Calculated properties

* Rb2Ag4S3 (C2/m), self-trapped electron: r2SCAN (remark: no self-trapped carrier was found) trapping energy E_trap 0.00 eV
* Cs3YP2O8 (P21, #4), self-localized hole: r2SCAN trapping energy E_trap 1.05 eV, level position above the VBM 2.38 eV, strain energy of the distorted lattice 1.33 eV, hopping barrier 0.45 eV
* Mg6Se5S (C2/m, #12), self-localized electron: r2SCAN (remark: no self-trapped carrier was found) trapping energy E_trap 0.00 eV
* In2Ag2Se3S (C2, #5), self-localized electron: r²SCAN+rVV10 (remark: no self-trapped carrier was found) trapping energy E_trap 0.00 eV
* SnMg2GeN4 (Pmn21, #31), self-localized hole: r2SCAN trapping energy E_trap 0.19 eV, level position above the VBM 0.63 eV, strain energy of the distorted lattice 0.44 eV
* AuLiF4 (C2/c, #15), self-localized electron: r2SCAN trapping energy E_trap 1.25 eV, depth of the level below the bottom of the conduction band 2.52 eV, strain energy of the distorted lattice 1.27 eV, hopping barrier 0.51 eV
* Lu3B5O12 (Pmna), self-trapped electron: r2SCAN trapping energy E_trap 0.30 eV, depth of the level below the bottom of the conduction band 1.17 eV, strain energy of the distorted lattice 0.87 eV
* MgGeN2 (I-42d, #122), self-localized electron: r2SCAN (remark: no self-trapped carrier was found) trapping energy E_trap 0.00 eV
* olivine-type Al2MgS4, self-localized electron: r2SCAN (remark: no self-trapped carrier was found) trapping energy E_trap 0.00 eV
* InSiSe3 (C2/m), self-trapped electron: r²SCAN+rVV10 (remark: no self-trapped carrier was found) trapping energy E_trap 0.00 eV
* BaMo3O10 (P21/c), self-trapped electron: r2SCAN trapping energy E_trap 0.38 eV, depth of the level below the bottom of the conduction band 0.94 eV, strain energy of the distorted lattice 0.56 eV, hopping barrier 0.04 eV
* YPSe3S (P-1), self-trapped hole: r²SCAN+rVV10 trapping energy E_trap 0.25 eV, level position above the VBM 0.81 eV, strain energy of the distorted lattice 0.56 eV
* C15H10CdO6 (P2/c, #13), self-localized hole: r²SCAN+rVV10 trapping energy E_trap 0.13 eV, level position above the VBM 0.43 eV, strain energy of the distorted lattice 0.30 eV, hopping barrier 0.04 eV
* Al11O15N (P1, #1), self-localized electron: r2SCAN (remark: no self-trapped carrier was found) trapping energy E_trap 0.00 eV
* orthorhombic SiP2 (Pbam), self-trapped hole: r²SCAN+rVV10 (remark: no self-trapped carrier was found) trapping energy E_trap 0.00 eV
* Y3O4Br (Cmcm), self-trapped hole: r2SCAN trapping energy E_trap 0.57 eV, level position above the VBM 1.55 eV, strain energy of the distorted lattice 0.98 eV, hopping barrier 0.23 eV